First-principles data

Np2SnF11 (space group Ibam) by r²SCAN+U => energy above the convex hull 119 meV atom⁻¹, DOS at E_F 0.44 per eV per atom, bare electronic specific heat coefficient γ 14.7 mJ/(mol K²), density 5.90 g/cm^3, density of states at the Fermi level with spin-orbit coupling 0.45 per eV per atom
ScAu3Al2 (space group P63/mmc) by r²SCAN => energy above the convex hull 60 meV atom⁻¹, cohesive energy 4.20 eV atom⁻¹, DOS at E_F 0.27 per eV per atom, bare electronic specific heat coefficient γ 3.78 mJ/(mol K²), density 10.86 g/cm^3, formation energy per atom including spin-orbit coupling -0.648 eV atom⁻¹
La2Rh3Si (space group R-3m) by r²SCAN => energy above the convex hull 62 meV atom⁻¹, cohesive energy 5.73 eV atom⁻¹, DOS at E_F 0.46 per eV per atom, bare electronic specific heat coefficient γ 6.48 mJ/(mol K²), density 9.18 g/cm^3
Ca₃Si₂ (space group P4/mbm, #127) by r²SCAN => energy above the convex hull 81 meV atom⁻¹, cohesive energy 3.61 eV atom⁻¹, DOS at E_F 0.50 per eV per atom, bare electronic specific heat coefficient γ 5.90 mJ/(mol K²), density 2.23 g/cm^3
CaInGa₃ (space group Pmn2₁, #31) by r²SCAN => energy above the convex hull 85 meV atom⁻¹, cohesive energy 2.92 eV atom⁻¹, DOS at E_F 0.19 per eV per atom, bare electronic specific heat coefficient γ 2.20 mJ/(mol K²), density 5.46 g/cm^3
K₃Na₄Hg₄ (space group Immm, #71) by r²SCAN => energy above the convex hull 19 meV atom⁻¹, cohesive energy 0.98 eV atom⁻¹, DOS at E_F 0.37 per eV per atom, bare electronic specific heat coefficient γ 9.7 mJ/(mol K²), density 4.39 g/cm^3, formation energy per atom including spin-orbit coupling -0.210 eV atom⁻¹
Sc₃Cu₄Ge₂Si₂ (space group Immm, #71) by r²SCAN => energy above the convex hull 0.0 meV atom⁻¹, cohesive energy 4.72 eV atom⁻¹, DOS at E_F 0.18 per eV per atom, bare electronic specific heat coefficient γ 4.6 mJ/(mol K²), density 5.84 g/cm^3
BaBi₂ (space group Cmcm, #63) by r²SCAN+rVV10 => energy above the convex hull 31 meV atom⁻¹, cohesive energy 3.23 eV atom⁻¹, DOS at E_F 0.24 per eV per atom, bare electronic specific heat coefficient γ 1.74 mJ/(mol K²), density 8.37 g/cm^3, formation energy per atom including spin-orbit coupling -0.806 eV atom⁻¹